Simulation summary

[PET-OMAD-S (machine-learned potential)] orthorhombic As₂Ba₂Ca (Ibam, no. 72): K_0 = 33 GPa